Computed values

Calculations on CrNi12Al3 (space group P4/mmm) with r²SCAN yield a normalized volume derivative of the magnetic moment, (V/M)(dM/dV) of 1.97 and a bulk modulus of elasticity of 201 GPa. With r²SCAN+rVV10, we obtain for Cu2PtF6 (space group C2/c) a normalized volume derivative of the magnetic moment, (V/M)(dM/dV) of -0.08 and a bulk modulus of elasticity of 57.7 GPa. With r²SCAN+U, we obtain for Sr2HfMoO6 (space group P2_1/c) a normalized volume derivative of the magnetic moment, (V/M)(dM/dV) of 0.21 and a bulk modulus of elasticity of 171 GPa. With r²SCAN+U, we obtain for MgCoRuO6 (space group P-31c) a normalized volume derivative of the magnetic moment, (V/M)(dM/dV) of -0.59 and a bulk modulus of elasticity of 132 GPa. Calculations on La9In2Al (space group P4/mmm) with r²SCAN yield a normalized volume derivative of the magnetic moment, (V/M)(dM/dV) of 12.8 and a bulk modulus of elasticity of 37.1 GPa. With r²SCAN, we obtain for V2MnRu (space group P4/mmm) a normalized volume derivative of the magnetic moment, (V/M)(dM/dV) of 2.96 and a bulk modulus of elasticity of 133 GPa. With r²SCAN, we obtain for Mn5Si3 (space group Cmmm) a normalized volume derivative of the magnetic moment, (V/M)(dM/dV) of 1.97 and a bulk modulus of elasticity of 109 GPa. With r²SCAN, we obtain for La2Fe5Si4 (space group Fmmm) a normalized volume derivative of the magnetic moment, (V/M)(dM/dV) of 0.96 and a bulk modulus of elasticity of 101 GPa. Calculations on AlCrWO6 (space group P-31c) with r²SCAN+U yield a normalized volume derivative of the magnetic moment, (V/M)(dM/dV) of 0.24 and a bulk modulus of elasticity of 207 GPa. Calculations on CoRu2Al3 (space group P4/mmm) with r²SCAN yield a normalized volume derivative of the magnetic moment, (V/M)(dM/dV) of 6.41 and a bulk modulus of elasticity of 197 GPa. Calculations on Mn5Pd4Au (space group P4/mmm) with r²SCAN yield a normalized volume derivative of the magnetic moment, (V/M)(dM/dV) of 0.40 and a bulk modulus of elasticity of 135 GPa. Calculations on PrYbS3 (space group Cmcm) with r²SCAN (remark: 4f moments left out) yield a normalized volume derivative of the magnetic moment, (V/M)(dM/dV) of -0.41 and a bulk modulus of elasticity of 74.7 GPa. With r²SCAN, we obtain for HfCoIrAl (space group F-43m) a normalized volume derivative of the magnetic moment, (V/M)(dM/dV) of 1.12 and a bulk modulus of elasticity of 198 GPa. With r²SCAN, we obtain for YZrCo2Al (space group Imm2) a normalized volume derivative of the magnetic moment, (V/M)(dM/dV) of 3.70 and a bulk modulus of elasticity of 106 GPa. With r²SCAN, we obtain for La2Fe2Si2B (space group C2/m) a normalized volume derivative of the magnetic moment, (V/M)(dM/dV) of 2.83 and a bulk modulus of elasticity of 68.4 GPa. Calculations on Zr5FeBi3 (space group P-62m) with r²SCAN yield a normalized volume derivative of the magnetic moment, (V/M)(dM/dV) of 0.84 and a bulk modulus of elasticity of 106 GPa. With r²SCAN, we obtain for YVFe2 (space group P4/mmm) a normalized volume derivative of the magnetic moment, (V/M)(dM/dV) of 1.13 and a bulk modulus of elasticity of 85.6 GPa. Calculations on Sc5InSi2 (space group I4/mcm) with r²SCAN yield a normalized volume derivative of the magnetic moment, (V/M)(dM/dV) of 1.88 and a bulk modulus of elasticity of 78.3 GPa. With r²SCAN, we obtain for Zr5NbFe4 (space group P4/mmm) a normalized volume derivative of the magnetic moment, (V/M)(dM/dV) of 3.31 and a bulk modulus of elasticity of 122 GPa. Calculations on Hf4TiZn5 (space group P4/mmm) with r²SCAN yield a normalized volume derivative of the magnetic moment, (V/M)(dM/dV) of 13.5 and a bulk modulus of elasticity of 123 GPa. Calculations on MnIr3Al2 (space group P4/mmm) with r²SCAN yield a normalized volume derivative of the magnetic moment, (V/M)(dM/dV) of 0.38 and a bulk modulus of elasticity of 236 GPa. Calculations on MnPd2 (space group Pnma) with r²SCAN yield a normalized volume derivative of the magnetic moment, (V/M)(dM/dV) of 0.34 and a bulk modulus of elasticity of 153 GPa. With r²SCAN, we obtain for Ti6GaSb (space group Amm2) a normalized volume derivative of the magnetic moment, (V/M)(dM/dV) of 6.10 and a bulk modulus of elasticity of 117 GPa. Calculations on VCoNi6 (space group Amm2) with r²SCAN yield a normalized volume derivative of the magnetic moment, (V/M)(dM/dV) of 1.77 and a bulk modulus of elasticity of 216 GPa.